Calculated properties

r²SCAN with the coupling to phonons run on trigonal Al₂Ba₃Ge₄ in No. 157 finished: Sommerfeld constant γ from r2SCAN = 19.44 mJ/(mol K²)
r²SCAN with the coupling to phonons run on trigonal Sc₆O₅N in No. 164 finished: Sommerfeld constant γ from r2SCAN = 19.54 mJ/(mol K²)
r²SCAN with the coupling to phonons run on hexagonal ZnPdY in No. 189 finished: Sommerfeld constant γ from r2SCAN = 8.91 mJ/(mol K²)
r²SCAN with the coupling to phonons run on trigonal Lu₃SeS₂ in No. 164 finished: Sommerfeld constant γ from r2SCAN = 11.96 mJ/(mol K²)
r²SCAN with the coupling to phonons run on orthorhombic In₂AuDy in No. 63 finished: Sommerfeld constant γ from r2SCAN = 5.24 mJ/(mol K²)
r²SCAN with the coupling to phonons run on Sc3Ni3Al in Cmcm finished: Sommerfeld constant γ from r2SCAN = 11.67 mJ/(mol K²)
r²SCAN with the coupling to phonons run on monoclinic Ti₈ON₃ in No. 12 finished: Sommerfeld constant γ from r2SCAN = 45.69 mJ/(mol K²)